When C15 Pt₂Tm is calculated with r²SCAN0 (remark: 4f moments left out), the magnetic moment is 0.09 Bohr magnetons per atom.

We ran DFT (r2SCAN) on KLa2RuO6 (space group C2/m) (remark: not the ground state) and found that its formation energy from the elements is -2.51 eV atom⁻¹.

When PuCsSeS (space group R3m) is calculated with r²SCAN+rVV10, the magnetic polarization J is 0.46 T.

When InZn₂AgS₄ (space group I4̄) (temperature: 300) is calculated with DFT (r2SCAN), the maximum directional lattice thermal conductivity at 300 K from the Boltzmann transport equation with r2SCAN is 4.27 W/mK, the lattice contribution to the thermal conductivity at 300 K (directional average, single isotope per element, r2SCAN + BTE) is 4.07 W/mK, the τ_4ph⁻¹/τ_tot⁻¹ for heat-carrying modes (r2SCAN-BTE, T = 300 K) is 26.0 %, the Λ50 at 300 K (phonon BTE, r2SCAN) is 94.1 nm, the phononic thermal conductivity κph parallel to the crystallographic a axis at 300 K from the BTE at the r2SCAN level is 4.27 W/mK and the BTE-calculated b-direction phonon thermal conductivity κph at 300 K in r2SCAN is 4.27 W/mK.

When nadorite (PbSbO₂Cl) is calculated with DFT (r2SCAN), the low-frequency dielectric constant is 27.1.

We ran DFT (r2SCAN) on Mg₃Cr (space group I4/mmm) and found that its DOS within ~0.2 eV of EF is 0.438 states/eV per atom and its spin polarisation of the electronic states near the Fermi level is -7.62 %.

When Co₂Rh₃ (space group I4/mmm) is calculated with PBEsol+SOC, the DOS within ~0.4 eV of EF is 1.520 states/eV per atom, the highest spin magnetic moment among all atomic sites is 1.411 μ_B and the maximum absolute site-resolved orbital moment m_orb is 0.068 μ_B.

When electrons as charge carriers in Sr₃BaSb₂O (space group I4mm) is calculated with r²SCAN with spin–orbit coupling (remark: The undoped crystal's own electrons and holes change the coefficient by 10 μV/K or more up to 10¹⁸ per cm³ at 900 K, and the second set's often at heavier doping and lower temperature too. Those values hang on the gap, and on giving electrons and holes the same relaxation time. r2SCAN usually makes a gap too narrow. HSE06 gives these bands a gap of 1.13 eV), the Seebeck coefficient at 300 K and a carrier concentration of 1e+18 cm⁻³ is -339 μV/K, the Seebeck coefficient at 300 K and a carrier concentration of 1e+19 cm⁻³ is -157 μV/K and the Seebeck coefficient at 300 K and a carrier concentration of 1e+20 cm⁻³ is -46 μV/K.

We ran vdW-DF on Sc3VO4Br4 (space group Fmm2) (at 3 GPa) and found that its magnetic moment is 0.17 Bohr magnetons per atom.

We ran r²SCAN+U+rVV10 on MnCd₃I₈ (space group R3̄m) and found that its cell volume per atom is 35.5 Å³/atom.

We ran r²SCAN+U on Ni2MnPtO8 (space group P2/m) and found that its bulk resistivity times mean free path along the axis where the product is largest is 49.6 ×10⁻¹⁶ Ω m² and its transport spin polarization Pt is 100 %.

We ran DFT (r2SCAN) on Np₃AcCs₂O₁₂ (space group C2/m) and found that its calculated fundamental gap including spin–orbit effects is 0.00 eV.

When Cr₆CeS₈ (space group R3̄) is calculated with DFT (r2SCAN), the D(EF) is 0.20 per eV per atom.

We ran DFT (r2SCAN) on RuNi₄Cr (space group C2/m) and found that its magnitude of the Ru quadrupole coupling constant is 25.2 MHz and its frequency of the uppermost Ru NQR line is 6.97 MHz.

We ran r²SCAN with spin–orbit coupling on electrons as charge carriers in lead metavanadate (space group C2/m) (remark: The electrons are so heavy that they may hop rather than move in bands, which the calculation assumes) and found that its Seebeck coefficient at 300 K and a carrier concentration of 1e+18 cm⁻³ is -807 μV/K, its Seebeck coefficient at 300 K and a carrier concentration of 1e+19 cm⁻³ is -608 μV/K, its Seebeck coefficient at 300 K and a carrier concentration of 1e+20 cm⁻³ is -410 μV/K and its Seebeck coefficient at 300 K and a carrier concentration of 1e+21 cm⁻³ is -211 μV/K.

When InGaAlSb3 (space group I4mm) is calculated with DFT (r2SCAN), the formation energy from the elements is 0.01 eV atom⁻¹.

When C₃H₂KN₅O₅ (space group P2₁/c) is calculated with hybrid DFT (HSE06), the calculated band-gap energy is 3.07 eV.

When SnCoAc₂O₆ (space group C2/m) is calculated with r²SCAN+U, the formation energy relative to the convex hull is 0.0 meV/atom, the calculated density is 8.86 g/cm^3 and the ΔHf (incl. SOC) is -2.775 eV atom⁻¹.

When Cu₂LaO₄ (space group I4₁/a) is calculated with DFT (r2SCAN), the G is 51.7 GPa, the Young's modulus is 140 GPa, the Poisson's ratio is 0.35, the calculated density is 6.51 g/cm^3, the modulus of hydrostatic compression is 153 GPa and the universal elastic anisotropy index is 1.4.

We ran r²SCAN shifted to the HSE06 gap with spin–orbit coupling on RbAtBr₂ (space group R3̄m) and found that its no(589 nm) is 1.56 and its RI at 589 nm (along c) is 2.21.

When HgGaAlS3Se (space group P1) is calculated with DFT (r2SCAN), the effective mass of electrons is 0.21 m₀.

When Al₃BaGe₃ (space group Pm3̄n) is calculated with DFT (r2SCAN), the formation energy from the elements is -0.28 eV atom⁻¹.

When mobile holes (h⁺) in calcium zirconate (space group R3c) is calculated with r²SCAN with spin–orbit coupling, the largest ratio of power factor to scattering time at 300 K is 31 ×10¹⁰ W/(m K² s), the largest ratio of power factor to scattering time at 600 K is 35 ×10¹⁰ W/(m K² s) and the largest ratio of power factor to scattering time at 900 K is 37 ×10¹⁰ W/(m K² s).

When mobile holes (h⁺) in Ga₂SeS₂ (space group Imm2) is calculated with HSE06 with spin–orbit coupling, the largest ratio of power factor to scattering time at 300 K is 11 ×10¹⁰ W/(m K² s), the largest ratio of power factor to scattering time at 600 K is 32 ×10¹⁰ W/(m K² s) and the largest ratio of power factor to scattering time at 900 K is 48 ×10¹⁰ W/(m K² s).

We ran DFT (r2SCAN) on PdNiLaCa (space group Amm2) and found that its Ni–Pd nearest-neighbor distance is 2.66 Å, its La–Ni nearest-neighbor distance is 2.98 Å and its Ca–Pd nearest-neighbor distance is 3.00 Å.

We ran DFT (PBEsol) on PdNi₄La₂Si₃ (space group P4̄m2) and found that its DOS within ~0.2 eV of EF is 0.740 states/eV per atom.

When Ag vacancy in AgIn2SbTe2 (space group Cmc21) (in the growth that favours it most) is calculated with r²SCAN+rVV10 with HSE06 band edges, the defect formation energy at mid-gap is 0.31 eV.

We ran r²SCAN+rVV10 on vanadium diboride (101̄2) [P6/mmm] on a ScNiBi(110) [F4̄3m] substrate and found that its shortest distance across the interface is 2.00 Å and its interface dipole is -0.05 eV.

When interstitial Ga in corundum-type gallium oxide (in the growth that favours it most) is calculated with r²SCAN with HSE06 band edges (remark: further charges may be stable), the formation energy at the VBM for charge state +3 is -6.45 eV.

We ran hybrid DFT (HSE06) on the O 1s level in monoclinic lanthanum oxyorthosilicate and found that its binding energy below the valence band edge is 526.53 eV.

When a vacancy on the As sublattice in chalcopyrite GaAs₀.₅P₀.₅ (space group I4̄2d) is calculated with DD-RSH-CAM (remark: further charges may be stable), the trap level Et − Ev (2-/3-) is 1.99 eV and the trap depth Ec − Et (2-/3-) is 0.14 eV.

Experiment gives unstrained Ga2Te3 (sphalerite, F-43m) a band gap of 1.35 eV (298 K). When gallium(III) telluride (space group I4₁md) (on the lattice of Al2Te3) is calculated with DFT (PBEsol), the calculated band-gap energy is 0.88 eV.